Computed values

[r²SCAN+rVV10] a-HfTiZrOx (Hf:Ti:Zr = 54:24:22) (remark: a learned potential made the glass): Cahill-Pohl minimum thermal conductivity at 300 K = 1.0 W/(m K), Cahill-Pohl minimum thermal conductivity at high temperature = 1.2 W/(m K), longitudinal speed of sound = 5.29 km/s, transverse speed of sound = 2.77 km/s
[r2SCAN] BaAg2MnO6 in P1, No. 1: theoretical band gap = 0.0 eV